* ordered BeSiAs₀.₅P₁.₅ (No. 5), vanadium-on-beryllium substitution: r2SCAN with HSE06 band edges (remark: further charges may be stable) number of unpaired electrons per defect of charge +1 2, number of unpaired electrons per defect of charge 0 3